{"compound": "Y2Be2GeO7", "space_group": "P-421m", "system": "(100) surface, ending in O over Y", "method": "r2SCAN", "calculated Eg(surface) [eV]": 4.79}